Task: estimate the DFT-r2SCAN result for Cu2Si4Y3 (space group C2/m).
Answer: absorption cross section per particle volume (C_abs/V) for a small sphere immersed in water, 400 to 700 nm 16 μm²/μm³ and absorption cross section per particle volume (C_abs/V) for a small sphere immersed in water, 700 to 1350 nm 6.3 μm²/μm³

Q: What does DFT-r2SCAN give for Ca5InPd4 (space group P4/mmm)?
A: The absorption cross section per particle volume (C_abs/V) for a small sphere immersed in water, 400 to 700 nm is 40 μm²/μm³ and the absorption cross section per particle volume (C_abs/V) for a small sphere immersed in water, 700 to 1350 nm is 4.1 μm²/μm³.

Task: estimate the DFT-r2SCAN result for Au3Pd4Ta (space group C2/m).
Answer: absorption cross section per particle volume (C_abs/V) for a small sphere immersed in water, 400 to 700 nm 10 μm²/μm³ and absorption cross section per particle volume (C_abs/V) for a small sphere immersed in water, 700 to 1350 nm 4.3 μm²/μm³

Task: estimate the r2SCAN+rVV10 result for Nb2NiTe2Se4 (space group C2/m).
Answer: absorption cross section per particle volume (C_abs/V) for a small sphere immersed in water, 400 to 700 nm 11 μm²/μm³ and absorption cross section per particle volume (C_abs/V) for a small sphere immersed in water, 700 to 1350 nm 4.4 μm²/μm³

Task: estimate the DFT-r2SCAN result for CuErPb (space group P6_3mc).
Answer: absorption cross section per particle volume (C_abs/V) for a small sphere immersed in water, 400 to 700 nm 12 μm²/μm³ and absorption cross section per particle volume (C_abs/V) for a small sphere immersed in water, 700 to 1350 nm 2.6 μm²/μm³

Task: estimate the DFT-r2SCAN result for AuPt3Sc2Si4 (space group P-4m2).
Answer: absorption cross section per particle volume (C_abs/V) for a small sphere immersed in water, 400 to 700 nm 15 μm²/μm³ and absorption cross section per particle volume (C_abs/V) for a small sphere immersed in water, 700 to 1350 nm 8.2 μm²/μm³

Task: estimate the DFT-r2SCAN result for Au5Zn4 (space group Immm).
Answer: absorption cross section per particle volume (C_abs/V) for a small sphere immersed in water, 400 to 700 nm 21 μm²/μm³ and absorption cross section per particle volume (C_abs/V) for a small sphere immersed in water, 700 to 1350 nm 1.7 μm²/μm³

Q: What does DFT-r2SCAN give for Ba3Ag2In4 (space group C2/m)?
A: The absorption cross section per particle volume (C_abs/V) for a small sphere immersed in water, 400 to 700 nm is 23 μm²/μm³ and the absorption cross section per particle volume (C_abs/V) for a small sphere immersed in water, 700 to 1350 nm is 5.3 μm²/μm³.

Task: estimate the DFT-r2SCAN result for Mg2ScSn (space group P4/mmm).
Answer: absorption cross section per particle volume (C_abs/V) for a small sphere immersed in water, 400 to 700 nm 15 μm²/μm³ and absorption cross section per particle volume (C_abs/V) for a small sphere immersed in water, 700 to 1350 nm 6.3 μm²/μm³

Q: What does DFT-r2SCAN give for La5PSi3 (space group P6_3/mcm)?
A: The absorption cross section per particle volume (C_abs/V) for a small sphere immersed in water, 400 to 700 nm is 14 μm²/μm³ and the absorption cross section per particle volume (C_abs/V) for a small sphere immersed in water, 700 to 1350 nm is 5.8 μm²/μm³.

Q: What does DFT-r2SCAN give for B4GaSc3 (space group Pmmm)?
A: The absorption cross section per particle volume (C_abs/V) for a small sphere immersed in water, 400 to 700 nm is 15 μm²/μm³ and the absorption cross section per particle volume (C_abs/V) for a small sphere immersed in water, 700 to 1350 nm is 8.9 μm²/μm³.

Task: estimate the DFT-r2SCAN result for Y2CoZnC (space group P4/mmm).
Answer: absorption cross section per particle volume (C_abs/V) for a small sphere immersed in water, 400 to 700 nm 16 μm²/μm³ and absorption cross section per particle volume (C_abs/V) for a small sphere immersed in water, 700 to 1350 nm 7.5 μm²/μm³

Task: estimate the DFT-r2SCAN result for Bi2F11Sr (space group Ibam).
Answer: absorption cross section per particle volume (C_abs/V) for a small sphere immersed in water, 400 to 700 nm 2.4 μm²/μm³ and absorption cross section per particle volume (C_abs/V) for a small sphere immersed in water, 700 to 1350 nm 8.9 μm²/μm³

Q: What does DFT-r2SCAN give for LaNRu2Sb (space group Cmcm)?
A: The absorption cross section per particle volume (C_abs/V) for a small sphere immersed in water, 400 to 700 nm is 13 μm²/μm³ and the absorption cross section per particle volume (C_abs/V) for a small sphere immersed in water, 700 to 1350 nm is 4.9 μm²/μm³.

Task: estimate the DFT-r2SCAN result for Hf2NiSn (space group P2_1/m).
Answer: absorption cross section per particle volume (C_abs/V) for a small sphere immersed in water, 400 to 700 nm 17 μm²/μm³ and absorption cross section per particle volume (C_abs/V) for a small sphere immersed in water, 700 to 1350 nm 7.1 μm²/μm³

Task: estimate the DFT-r2SCAN result for IrRh2Te6 (space group C2/m).
Answer: absorption cross section per particle volume (C_abs/V) for a small sphere immersed in water, 400 to 700 nm 10 μm²/μm³ and absorption cross section per particle volume (C_abs/V) for a small sphere immersed in water, 700 to 1350 nm 3.3 μm²/μm³

Task: estimate the DFT-r2SCAN result for Ge4Ir3RhY2 (space group P-4m2).
Answer: absorption cross section per particle volume (C_abs/V) for a small sphere immersed in water, 400 to 700 nm 19 μm²/μm³ and absorption cross section per particle volume (C_abs/V) for a small sphere immersed in water, 700 to 1350 nm 5.4 μm²/μm³

Task: estimate the DFT-r2SCAN result for C2PSe3Y6 (space group C2/m).
Answer: absorption cross section per particle volume (C_abs/V) for a small sphere immersed in water, 400 to 700 nm 11 μm²/μm³ and absorption cross section per particle volume (C_abs/V) for a small sphere immersed in water, 700 to 1350 nm 5.5 μm²/μm³

Q: What does DFT-r2SCAN give for Ba2PtGe3 (space group Fmmm)?
A: The absorption cross section per particle volume (C_abs/V) for a small sphere immersed in water, 400 to 700 nm is 15 μm²/μm³ and the absorption cross section per particle volume (C_abs/V) for a small sphere immersed in water, 700 to 1350 nm is 6.7 μm²/μm³.

Q: What does DFT-r2SCAN give for Al2Ba2Si2Sr (space group Immm)?
A: The absorption cross section per particle volume (C_abs/V) for a small sphere immersed in water, 400 to 700 nm is 13 μm²/μm³ and the absorption cross section per particle volume (C_abs/V) for a small sphere immersed in water, 700 to 1350 nm is 4.7 μm²/μm³.

Task: estimate the r2SCAN+rVV10 result for LaRb2S4Th (space group P2/m).
Answer: absorption cross section per particle volume (C_abs/V) for a small sphere immersed in water, 400 to 700 nm 3.6 μm²/μm³ and absorption cross section per particle volume (C_abs/V) for a small sphere immersed in water, 700 to 1350 nm 7.6 μm²/μm³

Task: estimate the DFT-r2SCAN result for Sr2RhCu3Sb4 (space group P-4m2).
Answer: absorption cross section per particle volume (C_abs/V) for a small sphere immersed in water, 400 to 700 nm 23 μm²/μm³ and absorption cross section per particle volume (C_abs/V) for a small sphere immersed in water, 700 to 1350 nm 7.3 μm²/μm³

Task: estimate the DFT-r2SCAN result for GaGe2La (space group P4/mmm).
Answer: absorption cross section per particle volume (C_abs/V) for a small sphere immersed in water, 400 to 700 nm 13 μm²/μm³ and absorption cross section per particle volume (C_abs/V) for a small sphere immersed in water, 700 to 1350 nm 2.3 μm²/μm³

Task: estimate the DFT-r2SCAN result for In4PtSc (space group Cmcm).
Answer: absorption cross section per particle volume (C_abs/V) for a small sphere immersed in water, 400 to 700 nm 11 μm²/μm³ and absorption cross section per particle volume (C_abs/V) for a small sphere immersed in water, 700 to 1350 nm 3.9 μm²/μm³